Simulation summary

* CGe$_4$Si$_7$ (Cm, No. 8): DFT (PBEsol) unit-cell volume 453.7 Å³, number of atoms in the cell 24, volume per atom 18.91 Å³
* V$_3$Cr$_2$Al (P4/mmm, No. 123): r2SCAN meta-GGA volume of the unit cell (6 atoms) 77.16 Å³, volume per atom 12.86 Å³
* MgCu2SiS2Se2 (C2): optB88-vdW conventional cell volume 339.7 Å³, number of atoms in the cell 16
* TlReO$_4$ (Pnma, No. 62): r2SCAN+rVV10 conventional cell volume 406.6 Å³, number of atoms in the cell 24, volume per atom 16.94 Å³
* half-Heusler HfPdSn: DFT (PBEsol) unit cell volume (Z = 4) 249.0 Å³
* double perovskite Sr$_2$AlTaO$_6$ (Fm-3m, No. 225): AM05 cell volume V (Z = 4) 472.1 Å³, volume per atom 11.80 Å³
* Pd2PtSb3 (P6322): r2SCAN meta-GGA cell volume (Z = 2) 248.4 Å³
* ordered PSe$_{0.5}$S$_{0.5}$ (C2/c, No. 15): r2SCAN+D4 unit-cell volume (32 atoms) 795.5 Å³, volume per atom 24.86 Å³
* BaCu$_2$P$_4$ (Fddd, No. 70): r2SCAN+rVV10 unit cell volume (Z = 8) 1038 Å³
* OsSbSe (P21/c): DFT (PBEsol) unit cell volume (12 atoms) 238.0 Å³, volume per atom 19.83 Å³
* Pt2Bi3Sb (P21): r2SCAN+rVV10 volume of the conventional unit cell (Z = 2) 296.9 Å³
* NbMoCSi (P3m1, No. 156): MACE-MPA-0 (machine-learned potential) volume of the unit cell (4 atoms) 52.07 Å³
* PtCu3As2 (P-4m2): DFT-LDA conventional cell volume 85.02 Å³, number of formula units Z 1
* MnSc$_2$HfSe$_6$ (R3, No. 146): r2SCAN+rVV10 unit cell volume (hexagonal axes, 30 atoms) 709.5 Å³
* Ta$_2$Cu (P4/mmm, No. 123): SevenNet-l3i5 (machine-learned potential) (remark: doubtful: it relaxed to a cell whose proportions differ from the given one's by over 8%) unit cell volume (3 atoms) 54.95 Å³
* RhPtCo$_3$Al$_{10}$ (Pm, No. 6): DFT (PBEsol) cell volume V (15 atoms) 233.3 Å³
* Ge$_3$SSe$_2$ (P-3m1, No. 164): DFT (PBE) volume of the conventional unit cell 130.8 Å³, number of atoms in the cell 6
* BaAgCdGe2 (F222): r2SCAN meta-GGA cell volume (20 atoms) 479.1 Å³, volume per atom 23.95 Å³
* CuBiSF$_2$ (Cmcm, No. 63): r2SCAN meta-GGA conventional cell volume (20 atoms) 353.8 Å³, volume per atom 17.69 Å³
* BaCoIn$_3$ (Pm-3m, No. 221): SOGGA volume of the conventional unit cell 122.3 Å³, number of atoms in the cell 5
* NaLiTi$_4$O$_8$ (F-43m, No. 216): AM05 volume of the unit cell 618.5 Å³, number of atoms in the cell 56
* KCuF$_5$ (P4/nmm, No. 129): r2SCAN meta-GGA volume of the conventional unit cell 242.8 Å³, number of formula units Z 2
* SrNi2(PO4)2 (P-1): r2SCAN+U unit-cell volume (26 atoms) 300.3 Å³
* La$_3$Pd$_4$Zn$_4$ (Immm, No. 71): r2SCAN meta-GGA unit cell volume (22 atoms) 450.3 Å³